Simulation summary

Within r2SCAN meta-GGA, La₂PdGa₁₂ (space group P4/nbm) is found to have a permittivity at 633 nm (ε1) of 2.0 and a permittivity at 633 nm (ε2) of 26.
Within r2SCAN meta-GGA, Ca₄Zn₃Sn (space group R3̄m) is found to have a width of hyperbolic range of 0.00 eV and a mean interband ε2 from 800 to 2500 nm of 15.
Within r²SCAN+rVV10, orthorhombic lead zirconate (001) on orthorhombic barium zinc oxysulfide (010) is found to have a work of separation of 0.753 J/m², a shortest distance across of 2.73 Å and an interface dipole of -0.874 eV.
Electrons in Bi3O2Se3 (space group I4/mmm) was studied in r²SCAN+SOC (remark: The undoped crystal's own electrons and holes change the coefficient by 10 μV/K or more up to 10¹⁸ per cm³ at 300 K, up to 10¹⁹ at 600 K and up to 10²⁰ at 900 K, and the second set's often at heavier doping and lower temperature too. Those values hang on the gap, and on giving electrons and holes the same relaxation time. r2SCAN usually makes a gap too narrow), where its Seebeck coefficient at 300 K (doping 1e+18 per cm³) equals -261 μV/K, its Seebeck coefficient at 300 K (doping 1e+19 per cm³) equals -202 μV/K and its Seebeck coefficient at 300 K (doping 1e+20 per cm³) equals -51 μV/K.
Within r2SCAN meta-GGA, L12 NbIr₃ is found to have a rms displacement along one axis at 0 K (Nb) of 0.032 Å and a rms displacement along one axis at 0 K (Ir) of 0.025 Å.
Within r²SCAN+D3(BJ)-ATM, HfTa₂Nb₃C₆ (space group P4/mmm) is found to have a density of states within about 0.4 eV of the Fermi level of 0.322 states/eV per atom.
NiFe₂Se₄ (space group Cm) was studied in r2SCAN meta-GGA, where its site moments (Ni) equals 1.13 μB.
Within r2SCAN meta-GGA, WPt₉Ga₂ (space group P4/mmm) is found to have a field gradient Vzz (W) of 3.94 ×10²¹ V/m², a field gradient's asymmetry (W) of 0.00, a field gradient Vzz (Ga) of 0.76 ×10²¹ V/m², a field gradient's asymmetry (Ga) of 0.00, a quadrupole coupling size (Ga) of 3.13 MHz and a highest NQR line (Ga) of 1.56 MHz.
Within r2SCAN meta-GGA, Rb₂Eu(CO₃)₂ (space group R3̄m) is found to have a quadrupole coupling size (O) of 7.58 MHz and a highest NQR line (O) of 2.01 MHz.
The (103) surface of BaPd2Sb2 (space group I4/mmm) was studied in r²SCAN+rVV10, where its surface energy equals 0.71 J/m².
Within r²SCAN+rVV10, MgCd₂MnTe₄ (space group Pmm2) is found to have a net moment of 0.00 μB per atom.
Ni₇P₃ (space group R3̄) was studied in r2SCAN meta-GGA, where its field gradient Vzz (P) equals -2.49 ×10²¹ V/m² and its field gradient's asymmetry (P) equals 0.67.
Within r2SCAN meta-GGA, La2PtCu3Ga4 (space group P-4m2) is found to have an electrons per atom (filled shells, Cu 3d) of 9.7, a band centre from the Fermi level (filled shells, Cu 3d) of -3.27 eV, an electrons per atom (filled shells, Ga 4s) of 1.2, a band centre from the Fermi level (filled shells, Ga 4s) of -6.43 eV, an electrons per atom (filled shells, Ga 4p) of 2.3 and a band centre from the Fermi level (filled shells, Ga 4p) of -2.64 eV.
Within r²SCAN+rVV10, LaHoPdTe₃ (space group P2₁/m) is found to have a states at the Fermi level of 0.036 per eV per atom.
TmPtSi (space group Pnma) was studied in r2SCAN meta-GGA, where its absorption of a small sphere in water (400 to 700 nm) equals 17 μm²/μm³ and its absorption of a small sphere in water (700 to 1350 nm) equals 7.9 μm²/μm³.
Rb₃ScSi₂O₇ (space group P6₃/mmc) was studied in r2SCAN meta-GGA, where its energy above hull equals 0.0 meV/atom, its cohesive energy equals 5.59 eV/atom and its density equals 4.02 g/cm³.
Within r²SCANh, Tb₃AuO₆ (space group P1̄) is found to have an electronic permittivity of 4.44, a lowest optical vibration at Γ of 77 cm⁻¹ and a highest vibration at Γ, with the longitudinal shift of 697 cm⁻¹.
Within r²SCAN+U, MnFe3V2(PO4)6 (space group P1) is found to have a mean electron mass of 13.00 electron masses.
Within r²SCAN shifted to the HSE06 gap, NaInCl2F2 (space group P2/c) is found to have a refractive index at long wavelengths of 1.65, an electronic permittivity of 2.74, a refractive index at 589 nm of 1.68, a birefringence at long wavelengths of 0.062, a birefringence at 589 nm of 0.067 and a Abbe number of 41.
Within SG4, Ga_Al[0] (site 1 of 4) in Ga₂Al₄P₃As₃ (space group Pmm2) (pure-element reservoirs, 24-atom supercell) (remark: doubtful: it includes the strain energy of another functional's geometry) is found to have a defect formation energy of 0.21 eV.
Within HSE06+SOC, conduction-band electrons in silver orthotellurate (Ag₆TeO₆) (space group R3̄) is found to have a highest power factor over relaxation time (300 K) of 2.9 ×10¹⁰ W/(m K² s), a highest power factor over relaxation time (600 K) of 8.1 ×10¹⁰ W/(m K² s) and a highest power factor over relaxation time (900 K) of 15 ×10¹⁰ W/(m K² s).
MnF4 (space group P21/c) (at 300 K) was studied in r²SCAN+U+rVV10, where its lattice thermal conductivity (a) equals 1.0 W/(m K), its lattice thermal conductivity (b) equals 2.2 W/(m K) and its lattice thermal conductivity (c) equals 3.4 W/(m K).
Within r2SCAN meta-GGA, Ti2NbSb (space group P4/mmm) is found to have a net spin moment (with spin-orbit coupling) of 0.20 μB per formula unit.
Within r²SCAN+U, Mn₅VO₈ (space group C2/m) is found to have a field gradient Vzz (V) of 0.54 ×10²¹ V/m², a field gradient's asymmetry (V) of 0.06, a quadrupole coupling size (V) of 0.673 MHz and a highest NQR line (V) of 0.144 MHz.